Computed values

Q: What does DFT (PBEsol) give for WMoRu6 (P-6m2)?
A: The unit cell volume (8 atoms) is 110.6 Å³.

Task: estimate the r2SCAN meta-GGA result for Hg2Zn7CdS4Se6 (Cm).
Answer: unit cell volume 931.5 Å³, number of formula units Z 2 and volume per atom 23.29 Å³

Task: estimate the DFT (PBE) result for Ga3 In1 Li4 Se8 (R3m, #160).
Answer: unit cell volume (hexagonal axes) 1197 Å³, number of atoms in the cell 48 and volume per atom 24.93 Å³

Task: estimate the SevenNet-0 (machine-learned potential) result for Hf1 Mo1 Si1 (Pnma, #62).
Answer: unit cell volume 200.1 Å³, number of formula units Z 4 and volume per atom 16.68 Å³

Q: What does DFT (PBEsol) give for K2BaSrI6 (C2/m)?
A: The unit cell volume is 882.4 Å³ and the number of atoms in the cell is 20.

Q: What does DFT (PBEsol) give for Hf1 S3 Sr1 (P4mm, #99)?
A: The unit cell volume is 121.3 Å³ and the number of formula units Z is 1.

Q: What does r2SCAN meta-GGA give for NbTa3CN3 (P3m1)?
A: The unit cell volume is 87.58 Å³ and the number of atoms in the cell is 8.

Task: estimate the PET-OMat-S (machine-learned potential) result for As2 Bi2 Hf3 Zr1 (P3m1, #156).
Answer: unit cell volume 183.7 Å³ and number of formula units Z 1

Task: estimate the rVV10 result for ordered Zr0.5Ti0.5Br4 (P2, #3).
Answer: unit cell volume 308.9 Å³, number of atoms in the cell 10 and volume per atom 30.89 Å³

Q: What does DFT (PBEsol) give for Br5 Cs2 Li2 Na1 (P-1, #2)?
A: The unit cell volume is 660.1 Å³ and the number of formula units Z is 2.

Task: estimate the DFT (PBE) result for Mo2 W1 (P-3m1, #164).
Answer: unit cell volume 47.63 Å³ and number of atoms in the cell 3

Task: estimate the vdW-DF2 result for Ag1 In2 Zn1 (P4mm, #99).
Answer: unit cell volume 106.1 Å³, number of formula units Z 1 and volume per atom 26.52 Å³

Task: estimate the r2SCAN+rVV10 result for Pd1 S1 Te1 (Pc, #7).
Answer: unit cell volume 138.3 Å³ and number of formula units Z 2

Task: estimate the r2SCAN meta-GGA result for La6 N8 Ta1 (Fm-3m, #225).
Answer: unit cell volume (60 atoms) 1085 Å³

Q: What does EAM (force field) give for Co2 Ni1 Pt1 (I4/mmm, #139)?
A: The unit cell volume is 93.93 Å³ and the number of atoms in the cell is 8.

Task: estimate the PET-OMAD-S (machine-learned potential) result for Ag1 In3 Ni8 (R3m, #160).
Answer: unit cell volume (hexagonal axes, Z = 3) 471.9 Å³